Simulation summary

r2SCAN+rVV10 run on triclinic C36H30Br2MnO2P2 [#1] finished: ΔEf = -0.12 eV per atom
r2SCAN+U run on Ba2MnO3F [P4/nmm], at 300 K finished: cubic-to-harmonic force ratio in percent at classical thermal displacements = 19, percentage share of four-phonon interactions in the scattering of heat-conducting phonons = 5, off-diagonal contribution to lattice thermal conductivity in percent = 9
HSE run on triclinic SnZnCu2SSe3 [#1], Br_S center, 1 in 4 (remark: doubtful: it includes the strain energy of another functional's geometry) finished: substitutional energy = 0.96 eV
r²SCAN run on La5Co2Au2 [P-1] finished: lanthanum 5d occupation number per atom = 2.3, mean energy of the filled lanthanum 5d states measured from the Fermi level = -1.77 eV, lanthanum 4f occupation number per atom = 0.2, mean energy of the filled lanthanum 4f states measured from the Fermi level = -1.42 eV, cobalt 3d occupation number per atom = 7.8, mean energy of the filled cobalt 3d states measured from the Fermi level = -1.90 eV
r²SCAN run on orthorhombic Hf2ScSb [#63] finished: Sc 3d partial density of states at the Fermi level per eV per Sc atom = 1.33, Hf 5d partial density of states at the Fermi level per eV per Hf atom = 0.67, Sb 5s partial density of states at the Fermi level per eV per Sb atom = 0.008, Sb 5p partial density of states at the Fermi level per eV per Sb atom = 0.075
r2SCAN+rVV10 with HSE06 band edges run on rhombohedral BiAgP2Se6 [#148], H_i center, in the growth that favours it most finished: formation energy with the Fermi level at midgap = 1.20 eV
r²SCAN run on tetragonal ordered AuIn1.5Ga0.5 [#115] finished: interband contribution to ε2 at 3 eV = 8.0, interband contribution to ε2 at 5 eV = 3.6
PBE0 run on HfZrO4 [Pc], Al on Zr's site next to Ta on Hf's site, an ordered alloy (remark: some electrons of Al_Zr–Ta_Hf(-4) may be the host's own; some electrons of Ta_Hf(-3) may be the host's own) finished: pair binding energy (positive means attraction) for (Al_Zr–Ta_Hf)^4- from Al_Zr^- + Ta_Hf^3- = -0.18 eV
r2SCAN+rVV10 run on K2TcCl6 [Fm-3m] finished: average Bader volume per K atom = 21.4 Å3, average Bader volume per Tc atom = 12.2 Å3, average Bader volume per Cl atom = 29.0 Å3
r2SCAN+rVV10 run on (100) orthorhombic As2Se3 surface [#62] finished: surface ionization potential = 5.29 eV
G0W0 from r2SCAN (with r2SCAN's spin-orbit coupling added) run on orthorhombic ZnGeAsP [#24] finished: computed spin-orbit-corrected G0W0 minimum direct gap = 1.63 eV, computed direct QP gap minus fundamental QP gap (G_0W_0, SOC included) = 0.00 eV
r²SCAN run on orthorhombic AlGaMgS4 [#74] finished: compression modulus = 88 GPa
G0W0 from r2SCAN run on triclinic K8Sr2W4ReO24As [#1], start: r²SCAN finished: smallest direct quasiparticle gap from G0W0 on top of r2SCAN = 5.81 eV, difference between the direct and fundamental band gaps (G0W0 from r2SCAN) = 0.02 eV
r²SCAN run on tetragonal Sr2GeAs4 [#122] finished: mean atomic volume = 27.7 Å³/atom
r²SCAN run on monoclinic Sn2PdCa [#11] finished: R(450 nm) = 48 %, R(550 nm) = 48 %, R(633 nm) = 48 %, R(650 nm) = 48 %
r²SCAN run on rhombohedral Np3Rb2CsO12 [#166], 237Np Mössbauer effect finished: Np isomer shift relative to NpAl2 = -79 mm/s, Mössbauer quadrupole coupling of neptunium = 224.94 mm/s, Vzz at the Np nucleus = 115 ×10²¹ V/m², η of the EFG at Np = 0.17